Q: What does DFT (r2SCAN) give for GeN₂ (I4̄m2)?
A: The computed band gap is 0.12 eV.

Q: What does r2SCAN+rVV10 give for RbKMoS₄ (P2₁/m)?
A: The valence-band separation Ev1 − Ev2 is 0.00 eV.

Q: What does r2SCAN+rVV10 give for AgAu₂AlTe₄ (I4̄2m)?
A: The DOS at EF with SOC is 0.55 per eV per atom.

Q: What does DFT (r2SCAN) give for Y₂MgCu (Cmcm)?
A: The wavelength of the dip in reflectivity is 500 nm and the reflectance R(λ_dip) is 50 %.

Task: estimate the r2SCAN+rVV10 result for the ZnSnSb₂(110)/AgAlTe₂(110) interface.
Answer: work of separation (WoS) 1.02 J/m^2, minimum atom–atom separation across the interface 2.64 Å and interface dipole -0.03 eV

Q: What does SevenNet-l3i5 (machine-learned potential) give for Lu2In2S (R-3m) (on the lattice of Sc2In2S)?
A: The lowest optical phonon frequency at Γ (imaginary shown as negative) is 28.13 1/cm.

Task: estimate the DFT (r2SCAN) result for Fe₂RuIr₉ (P4/mmm).
Answer: N(EF) 0.77 per eV per atom

Task: estimate the DFT (r2SCAN) result for TiOsP (P6̄2m).
Answer: V/N 13.8 Å³/atom

Q: What does DFT (r2SCAN) give for Ni₄InSi (Pmc2₁)?
A: The Ni 3d partial density of states at the Fermi level per eV per Ni atom is 0.35, the In 5s partial density of states at the Fermi level per eV per In atom is 0.019, the In 5p partial density of states at the Fermi level per eV per In atom is 0.20 and the Si 3p partial density of states at the Fermi level per eV per Si atom is 0.17.

Task: estimate the hybrid DFT (HSE06) result for the (110) surface of Sc2TiZn3 (P4/mmm) (6.9 Å film) (remark: doubtful: it includes the strain energy of another functional's geometry).
Answer: surface energy 1.57 J/m^2

Task: estimate the DFT (r2SCAN) result for AlB2-type ZrB2 (P6/mmm) (+0.5% biaxial strain in the (10-10) plane).
Answer: electronic density of states near the Fermi level (within about 0.2 eV) 0.098 states/eV per atom, strain-induced change in total energy 0.960 meV/atom and direction-averaged in-plane stress σip (positive for tension) 2.971 GPa

Task: estimate the DFT (r2SCAN) result for Co₂RuNi₂Al₅ (P4mm) (-3% axial strain in the [001] direction).
Answer: electronic density of states near the Fermi level (within about 0.2 eV) 0.326 states/eV per atom, spin polarization near EF 13.28 % and maximum local spin moment 0.656 μ_B